Calculated properties

formula, space group, case, method, remark, result
amorphous Sb₀.₃₉Te₀.₃₉As₀.₂₂, -, -, r²SCAN with HSE06's shift, "a learned potential made the glass; this method failed a lab check: Tauc gap, between like materials", theoretical E_g (Tauc) 0.571 eV
RhSbS₃, Pnma, -, DFT (r2SCAN), -, per-axis rms displacement of Rh atoms from equilibrium at 298 K 0.070 Å; per-axis rms displacement of Sb atoms from equilibrium at 298 K 0.107 Å; per-axis rms displacement of S atoms from equilibrium at 298 K 0.085 Å
SrAg2GeF8, P2/m, -, DFT (r2SCAN), -, C44 12.0 GPa; C55 11.4 GPa; C66 15.6 GPa; C15 -8.3 GPa; C25 -3.3 GPa; C35 -11.8 GPa
Li3Sr2C6O6N6F, P63/m, at 300 K, DFT (r2SCAN), -, median free path ℓ of the phonons that carry heat 14 nm; median speed of heat-carrying phonons 2.6 km/s; thermal-conductivity-weighted median phonon lifetime 4.0 ps
Cr₆CN₃, R3, -, DFT (r2SCAN), -, maximum spin moment within an atomic sphere 1.83 μ_B
Ca₄LaB₃O₁₀, Cm, P = 10 GPa, DFT (PBEsol), -, lowest zone-centre optic mode frequency (negative when imaginary) 38.39 1/cm; average high-frequency dielectric constant 3.376; direction-averaged n(0) 1.837
C12H9CoO4, C2/c, -, r²SCAN+rVV10, -, effective electron mass in the b direction 1.3 m_0; CB effective mass m_e* at 2° from the a* direction 2.5 m_0; electron effective mass at 2° from the c axis 23 m_0
Li₂HgSiS₃Se, Cm, -, DFT (r2SCAN), -, lowest zone-centre optic mode frequency (negative when imaginary) 47.60 1/cm; average high-frequency dielectric constant 5.405; direction-averaged n(0) 2.325